r²SCAN gives cubic Mg4PdAg (F-43m, No. 216) an E above hull of 0.0 meV atom⁻¹, an energy of cohesion of 2.65 eV atom⁻¹, a density of states at the Fermi level of 0.42 per eV per atom, a γ_band of 6.00 mJ/(mol K²) and a crystallographic density Dx of 4.54 g/cm³. r²SCAN predicts that orthorhombic Ti2Si (Pnma, No. 62) has an E above hull of 55 meV atom⁻¹, an energy of cohesion of 5.34 eV atom⁻¹, a density of states at the Fermi level of 0.57 per eV per atom, a γ_band of 4.05 mJ/(mol K²) and a crystallographic density Dx of 4.33 g/cm³. r²SCAN gives tetragonal Nb2Ru5CuB2 (P4/mbm, No. 127) an E above hull of 26 meV atom⁻¹, an energy of cohesion of 6.43 eV atom⁻¹, a density of states at the Fermi level of 0.66 per eV per atom, a γ_band of 15.5 mJ/(mol K²) and a crystallographic density Dx of 10.21 g/cm³. r²SCAN gives orthorhombic TaMnRhPt (Pmmm, No. 47) an E above hull of 41 meV atom⁻¹, an energy of cohesion of 6.18 eV atom⁻¹, a density of states at the Fermi level of 0.50 per eV per atom, a γ_band of 4.72 mJ/(mol K²), a crystallographic density Dx of 14.95 g/cm³ and a ΔEf with SOC of -0.602 eV atom⁻¹. r²SCAN predicts that tetragonal LaPd2Al2 (I4/mmm, No. 139) has an E above hull of 21 meV atom⁻¹, an energy of cohesion of 4.73 eV atom⁻¹, a density of states at the Fermi level of 0.70 per eV per atom, a γ_band of 8.30 mJ/(mol K²) and a crystallographic density Dx of 6.79 g/cm³. r²SCAN predicts that rhombohedral NaPtF6 (R-3, No. 148) has an E above hull of 0.0 meV atom⁻¹, an energy of cohesion of 3.37 eV atom⁻¹, a density of states at the Fermi level of 0.33 per eV per atom, a γ_band of 6.24 mJ/(mol K²), a crystallographic density Dx of 4.84 g/cm³ and a ΔEf with SOC of -1.912 eV atom⁻¹. r²SCAN gives rhombohedral YMg2Rh4Sn (R-3m, No. 166) an E above hull of 14 meV atom⁻¹, an energy of cohesion of 4.77 eV atom⁻¹, a density of states at the Fermi level of 0.25 per eV per atom, a γ_band of 4.72 mJ/(mol K²), a crystallographic density Dx of 8.43 g/cm³ and a ΔEf with SOC of -0.698 eV atom⁻¹. r²SCAN gives orthorhombic Y8Ru3Au2 (Cmmm, No. 65) an E above hull of 66 meV atom⁻¹, an energy of cohesion of 4.98 eV atom⁻¹, a density of states at the Fermi level of 0.68 per eV per atom, a γ_band of 20.9 mJ/(mol K²), a crystallographic density Dx of 7.09 g/cm³ and a ΔEf with SOC of -0.480 eV atom⁻¹. r²SCAN predicts that Ti3Fe3Ge2Si (P-62m) has an E above hull of 0.0 meV atom⁻¹, an energy of cohesion of 5.07 eV atom⁻¹, a density of states at the Fermi level of 0.50 per eV per atom, a γ_band of 10.53 mJ/(mol K²) and a crystallographic density Dx of 6.52 g/cm³. r²SCAN gives monoclinic Ca2Ag2Au (C2/m, No. 12) an E above hull of 46 meV atom⁻¹, an energy of cohesion of 3.13 eV atom⁻¹, a density of states at the Fermi level of 0.40 per eV per atom, a γ_band of 4.70 mJ/(mol K²), a crystallographic density Dx of 6.73 g/cm³ and a ΔEf with SOC of -0.465 eV atom⁻¹. r²SCAN gives FrLiCmO3 (Cmcm) an E above hull of 0.0 meV atom⁻¹, a density of states at the Fermi level of 0.41 per eV per atom, a γ_band of 1.17 ×10⁻⁴ k_B/K per atom, a crystallographic density Dx of 8.17 g/cm³, a total moment μ_tot of 6 μB per formula unit and a ΔEf with SOC of -2.380 eV atom⁻¹. r²SCAN gives monoclinic Sr2ZnIn2 (C2/m, No. 12) an E above hull of 26 meV atom⁻¹, an energy of cohesion of 2.44 eV atom⁻¹, a density of states at the Fermi level of 0.69 per eV per atom, a γ_band of 8.15 mJ/(mol K²) and a crystallographic density Dx of 5.14 g/cm³. r²SCAN predicts that cubic YNiPdIn (F-43m, No. 216) has an E above hull of 103 meV atom⁻¹, an energy of cohesion of 4.41 eV atom⁻¹, a density of states at the Fermi level of 0.55 per eV per atom, a γ_band of 5.20 mJ/(mol K²) and a crystallographic density Dx of 8.44 g/cm³. r²SCAN gives monoclinic Na2GdOsO6 (C2/m, No. 12) an E above hull of 31 meV atom⁻¹, an energy of cohesion of 5.14 eV atom⁻¹, a density of states at the Fermi level of 0.30 per eV per atom, a γ_band of 7.2 mJ/(mol K²), a crystallographic density Dx of 6.28 g/cm³ and a ΔEf with SOC of -2.016 eV atom⁻¹. r2SCAN+rVV10 gives SrAt3 (P21/m) an E above hull of 0.0 meV atom⁻¹, a density of states at the Fermi level of 0.11 per eV per atom, a γ_band of 1.04 mJ/(mol K²), a crystallographic density Dx of 6.90 g/cm³ and a ΔEf with SOC of -1.153 eV atom⁻¹. r²SCAN gives orthorhombic Ti5V (Amm2, No. 38) an E above hull of 47 meV atom⁻¹, an energy of cohesion of 4.64 eV atom⁻¹, a density of states at the Fermi level of 0.95 per eV per atom, a γ_band of 13.50 mJ/(mol K²) and a crystallographic density Dx of 4.72 g/cm³. r²SCAN gives trigonal HfMo3Fe8 (P3m1, No. 156) an E above hull of 126 meV atom⁻¹, an energy of cohesion of 4.99 eV atom⁻¹, a density of states at the Fermi level of 0.63 per eV per atom, a γ_band of 17.9 mJ/(mol K²), a crystallographic density Dx of 9.40 g/cm³ and a ΔEf with SOC of 0.058 eV atom⁻¹. r²SCAN predicts that orthorhombic FeRh6Zn5 (Immm, No. 71) has an E above hull of 4 meV atom⁻¹, an energy of cohesion of 4.14 eV atom⁻¹, a density of states at the Fermi level of 0.43 per eV per atom, a γ_band of 12.1 mJ/(mol K²) and a crystallographic density Dx of 10.42 g/cm³. r²SCAN gives monoclinic Sr3PtAg (P21/c, No. 14) an E above hull of 34 meV atom⁻¹, an energy of cohesion of 3.30 eV atom⁻¹, a density of states at the Fermi level of 0.51 per eV per atom, a γ_band of 6.05 mJ/(mol K²), a crystallographic density Dx of 5.57 g/cm³ and a ΔEf with SOC of -0.484 eV atom⁻¹. r²SCAN gives tetragonal Eu2CuN2 (I4/mmm, No. 139) an E above hull of 0.0 meV atom⁻¹, an energy of cohesion of 4.51 eV atom⁻¹, a density of states at the Fermi level of 0.95 per eV per atom, a γ_band of 11.20 mJ/(mol K²) and a crystallographic density Dx of 8.15 g/cm³. r²SCAN predicts that La2ZnScSe5 (Cmc21) has an E above hull of 61 meV atom⁻¹, an energy of cohesion of 4.79 eV atom⁻¹, a density of states at the Fermi level of 0.24 per eV per atom, a γ_band of 5.04 mJ/(mol K²) and a crystallographic density Dx of 5.89 g/cm³. r²SCAN predicts that Cr4Ga2CN (P-3m1) has an E above hull of 23 meV atom⁻¹, an energy of cohesion of 4.28 eV atom⁻¹, a density of states at the Fermi level of 0.48 per eV per atom, a γ_band of 9.12 mJ/(mol K²) and a crystallographic density Dx of 6.66 g/cm³. r²SCAN predicts that Sc4NiRu (P4/mmm) has an E above hull of 37 meV atom⁻¹, an energy of cohesion of 4.89 eV atom⁻¹, a density of states at the Fermi level of 0.47 per eV per atom, a γ_band of 6.72 mJ/(mol K²) and a crystallographic density Dx of 4.80 g/cm³. r²SCAN predicts that cubic La4NiIn12 (Im-3m, No. 229) has an E above hull of 1 meV atom⁻¹, an energy of cohesion of 3.47 eV atom⁻¹, a density of states at the Fermi level of 0.26 per eV per atom, a γ_band of 10.4 mJ/(mol K²) and a crystallographic density Dx of 7.59 g/cm³. r²SCAN gives hexagonal YIr3B2 (P6/mmm, No. 191) an E above hull of 13 meV atom⁻¹, an energy of cohesion of 7.07 eV atom⁻¹, a density of states at the Fermi level of 0.30 per eV per atom, a γ_band of 4.26 mJ/(mol K²), a crystallographic density Dx of 14.23 g/cm³ and a ΔEf with SOC of -0.735 eV atom⁻¹. r²SCAN predicts that cubic Fe2HfAl (Fm-3m, No. 225) has an E above hull of 156 meV atom⁻¹, an energy of cohesion of 4.99 eV atom⁻¹, a density of states at the Fermi level of 0.90 per eV per atom, a γ_band of 8.52 mJ/(mol K²), a crystallographic density Dx of 9.16 g/cm³ and a ΔEf with SOC of -0.178 eV atom⁻¹. r2SCAN+rVV10 gives monoclinic FeVTe3 (P21/m, No. 11) an E above hull of 65 meV atom⁻¹, an energy of cohesion of 3.78 eV atom⁻¹, a density of states at the Fermi level of 0.18 per eV per atom, a γ_band of 2.15 mJ/(mol K²), a crystallographic density Dx of 6.29 g/cm³ and a ΔEf with SOC of -0.300 eV atom⁻¹. r²SCAN predicts that orthorhombic CaLaNi2Pt6B2 (Cmmm, No. 65) has an E above hull of 109 meV atom⁻¹, an energy of cohesion of 5.82 eV atom⁻¹, a density of states at the Fermi level of 0.45 per eV per atom, a γ_band of 12.6 mJ/(mol K²), a crystallographic density Dx of 13.11 g/cm³ and a ΔEf with SOC of -0.653 eV atom⁻¹. r²SCAN predicts that rhombohedral Ba4TiIr3O12 (R-3m, No. 166) has an E above hull of 0.0 meV atom⁻¹, an energy of cohesion of 5.66 eV atom⁻¹, a density of states at the Fermi level of 0.33 per eV per atom, a γ_band of 15.6 mJ/(mol K²), a crystallographic density Dx of 8.37 g/cm³ and a ΔEf with SOC of -2.258 eV atom⁻¹. r²SCAN predicts that orthorhombic RhPdSn (Pnma, No. 62) has an E above hull of 0.0 meV atom⁻¹, an energy of cohesion of 4.73 eV atom⁻¹, a density of states at the Fermi level of 0.58 per eV per atom, a γ_band of 4.08 mJ/(mol K²), a crystallographic density Dx of 11.19 g/cm³ and a ΔEf with SOC of -0.458 eV atom⁻¹. r²SCAN gives Mg8Pt2Ga (C2/m) an E above hull of 20 meV atom⁻¹, an energy of cohesion of 3.01 eV atom⁻¹, a density of states at the Fermi level of 0.29 per eV per atom, a γ_band of 7.6 mJ/(mol K²), a crystallographic density Dx of 5.20 g/cm³ and a ΔEf with SOC of -0.461 eV atom⁻¹. r²SCAN predicts that tetragonal MgCrPd14 (P4/mmm, No. 123) has an E above hull of 11 meV atom⁻¹, an energy of cohesion of 4.08 eV atom⁻¹, a density of states at the Fermi level of 1.30 per eV per atom, a γ_band of 49.1 mJ/(mol K²) and a crystallographic density Dx of 10.9 g/cm³.